DFT results

With PBE0+SOC, we obtain for Sc2Se3 (Pnma) a unit cell volume (20 atoms) of 421.6 Å³.
With DFT-r2SCAN, we obtain for ordered Na0.5Li0.5GaTe2 (I-4) a unit cell volume of 517.8 Å³ and a number of atoms in the cell of 16.
Calculations on AlZnFeMn (Pmmm) with DFT-PBEsol yield a volume of the conventional unit cell (Z = 1) of 49.54 Å³.
With DFT (LDA), we obtain for Ba3GeO (Pm-3m) a unit-cell volume (5 atoms) of 145.6 Å³ and a volume per atom of 29.11 Å³.
Calculations on NaW7O25P2 (P1) with r2SCAN+U yield a volume of the unit cell of 472.5 Å³ and a number of formula units Z of 1.
With r2SCAN+rVV10, we obtain for In2Ir2Ac (I4/mmm) a unit cell volume of 225.8 Å³, a number of atoms in the cell of 10 and a volume per atom of 22.58 Å³.
Calculations on ZrCr2ZnSe6 (P-3m1) with r2SCAN+rVV10 yield a volume of the unit cell (10 atoms) of 215.1 Å³.
With DFT (LDA), we obtain for Zn2Pd (Pnma) a unit cell volume of 159.1 Å³, a number of formula units Z of 4 and a volume per atom of 13.26 Å³.
Calculations on Sn2Sc2O7 (C2/m) with DFT-r2SCAN yield a cell volume V (Z = 2) of 316.4 Å³.
Calculations on Ca2Si2AsP3 (C2) with DFT-r2SCAN yield a conventional cell volume of 356.3 Å³ and a number of formula units Z of 2.
Calculations on Zn27O26Se (F-43m) with DFT-HSE06 yield a unit cell volume of 2646 Å³ and a number of formula units Z of 4.
With DFT-r2SCAN, we obtain for KCs6O2Br (P-6m2) a volume of the conventional unit cell of 503.2 Å³ and a number of atoms in the cell of 10.
With r2SCAN+U, we obtain for LiFeP2O7 (lithium iron(III) diphosphate) (P-1) a conventional cell volume (22 atoms) of 253.2 Å³.
Calculations on Sn3In2Ni3 (R-3m) with DFT-r2SCAN yield a conventional cell volume (hexagonal axes, Z = 3) of 456.7 Å³ and a volume per atom of 19.03 Å³.
Calculations on Nb3Ru4C6 (R-3m) with SOGGA11 yield a unit cell volume (hexagonal axes, 39 atoms) of 444.6 Å³.
Calculations on ordered PbZr0.5Ti0.5O3 (P4mm) with DFT-PBEsol yield a unit cell volume of 135.4 Å³ and a number of atoms in the cell of 10.
Calculations on ordered KNa0.5Li0.5S (P-4m2) with DFT-PBEsol yield a unit cell volume of 139.6 Å³ and a number of atoms in the cell of 6.
With DFT-r2SCAN, we obtain for AlIn2I5 (C2/m) a unit cell volume of 1438 Å³ and a number of atoms in the cell of 32.
With DFT-r2SCAN, we obtain for Mo2Ti3 (R-3m) a conventional cell volume (hexagonal axes) of 243.2 Å³ and a number of atoms in the cell of 15.
Calculations on Pd3Sr4Ge (Amm2) with DFT-r2SCAN yield a unit-cell volume (Z = 2) of 453.3 Å³.
With DFT-r2SCAN, we obtain for TiMg2SiO6 (R3) a unit-cell volume (hexagonal axes, Z = 3) of 283.5 Å³.
With DFT-HSE06, we obtain for rutile niobium(IV) oxide (P42/mnm) a unit cell volume of 69.63 Å³ and a number of formula units Z of 2.
Calculations on Nb5MoGa2 (P-4m2) with DFT-r2SCAN yield a conventional cell volume of 134.4 Å³ and a number of atoms in the cell of 8.
With DFT-r2SCAN, we obtain for Tm4Pt17Al3 (P4/mmm) a unit cell volume (24 atoms) of 383.8 Å³.
Calculations on Be2C3N6H3(NH2) (P1) with DFT-PBE yield a cell volume V (Z = 1) of 289.9 Å³.
Calculations on PtNiRb2F6 (P4/mmm) with r2SCAN+U yield a unit-cell volume of 152.1 Å³ and a number of atoms in the cell of 10.
With DFT-r2SCAN, we obtain for Zr3Gd4O12 (P-1) a volume of the unit cell of 259.9 Å³ and a number of atoms in the cell of 19.
With r2SCAN+rVV10, we obtain for ordered Hg0.8Cd0.2Se0.2Te0.8 (R3m) a volume of the unit cell (hexagonal axes, 30 atoms) of 1007 Å³.
Calculations on Sc3HfZr2P6 (C2/m) with DFT-HSE06 yield a volume of the unit cell of 438.4 Å³ and a number of atoms in the cell of 24.
Calculations on NbVO4 (Cmmm) with PET-OMat-S (machine-learned potential) yield a volume of the conventional unit cell of 139.5 Å³ and a number of formula units Z of 2.
With DFT (LDA), we obtain for Hf2ZrBa3O9 (P4/mmm) a unit cell volume (15 atoms) of 211.0 Å³ and a volume per atom of 14.07 Å³.
With DFT-r2SCAN, we obtain for ScAl4N5 (I4/m) a volume of the unit cell of 178.9 Å³ and a number of atoms in the cell of 20.